Q: What does r²SCAN give for EuGeZn (#194)?
A: The unit cell volume (6 atoms) is 136.4 Å³.

Task: estimate the r2SCAN+rVV10 result for As$_5$Ba$_8$Te (#82).
Answer: unit cell volume 1001 Å³ and number of formula units Z 2

Q: What does r²SCAN give for KAsO$_2$ (potassium arsenite) (#9)?
A: The unit cell volume is 285.4 Å³ and the number of atoms in the cell is 16.

Task: estimate the HSE06 result for NNiZr$_3$ (#63).
Answer: unit cell volume (20 atoms) 320.3 Å³ and volume per atom 16.01 Å³

Q: What does HSE06 give for AlGaO$_6$Te (#102)?
A: The unit cell volume is 179.1 Å³ and the number of atoms in the cell is 18.

Q: What does r2SCAN+D3(BJ)-ATM give for AlAsIn$_3$P$_3$ (#25)?
A: The unit cell volume is 197.6 Å³ and the number of atoms in the cell is 8.

Task: estimate the PET-OMAD-S (machine-learned potential) result for ordered Ta$_{0.5}$Nb$_{0.5}$N (#187).
Answer: unit cell volume 42.62 Å³ and number of atoms in the cell 4

Task: estimate the r2SCAN+rVV10 result for CuGa$_3$Hf$_2$ (#8).
Answer: unit cell volume 194.3 Å³ and number of formula units Z 2

Task: estimate the r²SCAN result for AcInNa$_2$ (#225).
Answer: unit cell volume 478.1 Å³, number of formula units Z 4 and volume per atom 29.88 Å³

Task: estimate the r2SCAN+rVV10 result for As$_2$Au$_2$K$_3$Rb (#6).
Answer: unit cell volume 235.8 Å³, number of atoms in the cell 8 and volume per atom 29.47 Å³

Q: What does r²SCAN give for SrNiP2 (Cmcm)?
A: The unit cell volume (Z = 4) is 280.5 Å³.

Q: What does vdW-DF-cx give for calcite (calcium carbonate)?
A: The unit cell volume (hexagonal axes, 30 atoms) is 366.9 Å³.

Task: estimate the r2SCAN+rVV10 result for La$_3$LiSe$_4$ (#65).
Answer: unit cell volume 433.6 Å³, number of formula units Z 2 and volume per atom 27.10 Å³

Task: estimate the PBEsol result for Sn2ZnO3 (C2/m).
Answer: unit cell volume (24 atoms) 392.0 Å³ and volume per atom 16.33 Å³

Q: What does r²SCAN give for As$_3$Ge$_2$Sc$_6$Te (#12)?
A: The unit cell volume (24 atoms) is 516.0 Å³ and the volume per atom is 21.50 Å³.

Q: What does r²SCAN give for Co$_4$O$_8$Rb (#194)?
A: The unit cell volume is 364.3 Å³ and the number of formula units Z is 2.

Q: What does PBE give for AlCuFe$_2$ (#139)?
A: The unit cell volume (8 atoms) is 97.84 Å³ and the volume per atom is 12.23 Å³.

Task: estimate the r2SCAN+rVV10 result for Br$_4$ErK (#13).
Answer: unit cell volume (12 atoms) 410.4 Å³

Q: What does PBEsol give for CdCuO$_2$ (#156)?
A: The unit cell volume is 108.1 Å³ and the number of formula units Z is 2.

Q: What does r2SCAN+rVV10 give for La$_2$S$_5$Sn (#55)?
A: The unit cell volume (16 atoms) is 359.7 Å³.

Task: estimate the r²SCAN result for CoTaV (#63).
Answer: unit cell volume 327.4 Å³, number of formula units Z 8 and volume per atom 13.64 Å³

Q: What does PBEsol give for trigonal tellurium (#152)?
A: The unit cell volume (3 atoms) is 96.09 Å³.

Q: What does PBEsol give for SrCa3Rh (P-1)?
A: The unit cell volume (10 atoms) is 342.5 Å³ and the volume per atom is 34.25 Å³.

Q: What does r2SCAN+rVV10 give for BiC$_2$CuO$_6$ (#2)?
A: The unit cell volume is 129.7 Å³, the number of atoms in the cell is 10 and the volume per atom is 12.97 Å³.